Simulation summary

According to DFT (r2SCAN), MgIrZn4 [P6/mmm] has a Fermi-level density of states of 0.22 per eV per atom.
At the r2SCAN+rVV10 level, TlCe4S8 [C2/m] shows a Fermi-level density of states of 0.84 per eV per atom.
According to r2SCAN+rVV10, MgIn6Bi2 [C2/c] has a Fermi-level density of states of 0.41 per eV per atom.
At the r2SCAN+rVV10 level, CrMo2Te2Se4 [Pc] shows a Fermi-level density of states of 0.060 per eV per atom.
At the DFT (r2SCAN) level, Ba4PtCu3 [Pmm2] shows a Fermi-level density of states of 0.74 per eV per atom.
At the DFT (r2SCAN) level, TiTaGaN [P-6m2] shows a Fermi-level density of states of 0.48 per eV per atom.
At the DFT (r2SCAN) level, Ti5TaRu6 [Immm] shows a Fermi-level density of states of 0.24 per eV per atom.
According to DFT (r2SCAN), Mn2FeNiN [P4/mmm] has a Fermi-level density of states of 0.34 per eV per atom.
At the DFT (r2SCAN) level, CaNiSi2 [P6_3/mmc] shows a Fermi-level density of states of 0.30 per eV per atom.
According to DFT (r2SCAN), Mo4Al3 [I4/mmm] has a Fermi-level density of states of 0.49 per eV per atom.
At the DFT (r2SCAN) level, Na2LiAs2 [C2/m] shows a Fermi-level density of states of 0.33 per eV per atom.
At the r2SCAN+rVV10 level, Y5SbSe4 [Immm] shows a Fermi-level density of states of 0.47 per eV per atom.
According to DFT (r2SCAN), CaLa5 [P-62m] has a Fermi-level density of states of 1.47 per eV per atom.
According to DFT (r2SCAN), Ta2Rh2Pt [C2/m] has a Fermi-level density of states of 0.67 per eV per atom.
According to DFT (r2SCAN), La4Ge2Te [I-42d] has a Fermi-level density of states of 0.84 per eV per atom.
At the r2SCAN+rVV10 level, Ta2PtTe6 [C2/m] shows a Fermi-level density of states of 0.23 per eV per atom.
At the DFT (r2SCAN) level, ThCo [Cmcm] shows a Fermi-level density of states of 0.65 per eV per atom.
According to DFT (r2SCAN), SrNi2In3 [Cmcm] has a Fermi-level density of states of 0.57 per eV per atom.
According to DFT (r2SCAN), Y4RuAl [C2/c] has a Fermi-level density of states of 0.89 per eV per atom.
According to r2SCAN+rVV10, Y6SnSe5 [C2/m] has a Fermi-level density of states of 0.39 per eV per atom.
According to DFT (r2SCAN), CaSc3Pd4 [P4/mmm] has a Fermi-level density of states of 0.55 per eV per atom.
According to DFT (r2SCAN), LaPtGa2Ge [I4mm] has a Fermi-level density of states of 0.27 per eV per atom.
At the DFT (r2SCAN) level, Ho4PdGa12 [Im-3m] shows a Fermi-level density of states of 0.18 per eV per atom.
At the DFT (r2SCAN) level, Sc2Ru5SiB2 [P4/mbm] shows a Fermi-level density of states of 0.75 per eV per atom.
According to DFT (r2SCAN), Y5Sc4Pd4 [I4/m] has a Fermi-level density of states of 1.02 per eV per atom.
At the DFT (r2SCAN) level, Ba3LaCd4 [P4/mmm] shows a Fermi-level density of states of 0.62 per eV per atom.
According to DFT (r2SCAN), Ti6Cr7 [R-3m] has a Fermi-level density of states of 0.83 per eV per atom.
According to DFT (r2SCAN), ZrVFe [Amm2] has a Fermi-level density of states of 0.64 per eV per atom.
According to DFT (r2SCAN), Ta4NbMo3 [Pmmm] has a Fermi-level density of states of 0.92 per eV per atom.
According to DFT (r2SCAN), RhPt5 [P4/mmm] has a Fermi-level density of states of 1.47 per eV per atom.
According to DFT (r2SCAN), Y5In2Ga2 [Cmce] has a Fermi-level density of states of 0.71 per eV per atom.
At the DFT (r2SCAN) level, Hf2MnGe2 [C2/m] shows a Fermi-level density of states of 0.33 per eV per atom.